Computed values

At the perturbation theory (r²SCAN) level, thallium indium sulfide (TlIn₅S₇) in P2₁/m shows an ε_∞ used in AMSET of 8.0.